DFT results

compound; symmetry; system; functional; remark; result
a-Nb2O5-La2O3-Bi2O3-SiO2 (17.1 mol% La2O3, 11.4 mol% Bi2O3 and 9.5 mol% SiO2, balance Nb2O5); -; -; r2SCAN with HSE06's shift; a learned potential made the glass; "computed E_Tauc 4.143 eV; n (λ = 633 nm) 2.143"
LiSrPO4; P63; -; r²SCAN; -; "clamped-ion dielectric permittivity ε(∞) 2.61; min ω_opt(Γ) -55 cm⁻¹; highest optical phonon frequency for q → 0 including the nonanalytic term 1126 cm⁻¹"
Al4CoY2Ge2; I4/mmm, no. 139; -; r²SCAN; -; "ratio of absorption cross-section to particle volume for a small sphere suspended in water at wavelengths of 400 to 700 nm 11 μm²/μm³; ratio of absorption cross-section to particle volume for a small sphere suspended in water at wavelengths of 700 to 1350 nm 5.3 μm²/μm³"
Ba3Zr2Se7; I4/mmm; -; HSE06; -; "computed minimum direct energy gap 1.10 eV; computed E_g (with SOC) 0.72 eV"
β-ZnP2; -; Se atom occupying a P lattice site, 4e position (0.38, 0.57, 0.72), grown under conditions most conducive to this defect; r2SCAN with HSE06 band edges; -; formation energy with the Fermi level at midgap 1.56 eV
P21/m Ta2Se3(10-1) on Fm-3m NiSi2(111); -; -; r2SCAN+rVV10; -; "work of separation 0.61 J/m²; minimum interfacial distance 2.59 Å; contact potential difference (CPD) -0.01 eV"
rutile OsO2; -; strained +3.6% in shear between [110] and [001]; r2SCAN-L; -; "DOS within ~0.2 eV of E_F 0.463 states/eV per atom; E_strain 4.603 meV/atom; shear stress 3.745 GPa"
MnSiO3; P21/c; at 600 K; r2SCAN+U; -; "median phonon MFP for thermal transport 5.5 nm; median group velocity v_g of the heat carriers 3.1 km/s; thermal-conductivity-weighted median phonon lifetime 2.0 ps"
La3Sb2P; Fddd, no. 70; -; r2SCAN+rVV10; -; "La 5d electron count per atom (filled states) 1.9; La 4f electron count per atom (filled states) 0.2; occupied La 4f band center relative to the Fermi level -1.20 eV; Sb 5s electron count per atom (filled states) 1.5; occupied Sb 5s band center relative to the Fermi level -8.35 eV; Sb 5p electron count per atom (filled states) 3.8"
Au4Ca3Ge2; C2/m, no. 12; (001) surface plane, t_film = 15.9 Å; optB88-vdW; -; DOS within ~0.2 eV of E_F 0.493 states/eV per atom
Sn2Ni3; R-3m, no. 166; -; r²SCAN; -; "interband part of Im ε(ω) at a photon energy of 3 eV 9.2; interband part of Im ε(ω) at a photon energy of 5 eV 10"
Ti3Sb; Pmmn, no. 59; 121Sb Mössbauer parameters; r²SCAN; -; "isomer shift (IS) at the Sb site relative to InSb 2.81 mm/s; Mössbauer quadrupole coupling of antimony -1.48 mm/s; Sb-site V_zz 3.37 ×10²¹ V/m²; η of the EFG at Sb 0.16"
WVCa2O6; I4/m, no. 87; -; r2SCAN+U; -; Curie–Weiss θ 18 K
In3NiLa; I4mm, no. 107; -; r²SCAN; -; "La 5d electron count per atom (filled states) 2.1; occupied La 5d band center relative to the Fermi level -1.91 eV; La 4f electron count per atom (filled states) 0.1; occupied La 4f band center relative to the Fermi level -1.27 eV; Ni 3d electron count per atom (filled states) 8.9; occupied Ni 3d band center relative to the Fermi level -1.51 eV"
SnPbBa; P2/m, no. 10; -; r2SCAN+rVV10; -; atomic volume 36.2 Å³/atom
In2Al4P3Sb3; P3m1; -3% biaxial strain in the (0001) plane; r²SCAN; -; "length of lattice vector a 4.083 Å; c 21.05 Å; ρ 4.347 g/cm3; mean NN distance 2.477 Å; distance from aluminum to the closest atom in its first coordination shell 2.353 Å; longest Al bond length in the first coordination shell 2.659 Å"